DFT results

With r2SCAN+rVV10, we obtain for Cu2B3N3I2 (P321, trigonal) a density of 4.41 g/cm³ and a cohesive energy of 5.30 eV/atom.
Calculations on UPdPt2 (P4/mmm) with r2SCAN+rVV10 yield a density of 17.36 g/cm³, an energy above competing phases of -3 meV/atom, a cohesive energy of 6.47 eV/atom and a states at Fermi level of 0.95 per eV per atom.
With r²SCAN, we obtain for Lu4Nb2O11 (P2) a density of 8.21 g/cm³ and a cohesive energy of 7.06 eV/atom.
Calculations on Li5NBr2 (P4/mmm) with r2SCAN+rVV10 yield a density of 2.18 g/cm³, an energy above competing phases of 149 meV/atom and a cohesive energy of 2.95 eV/atom.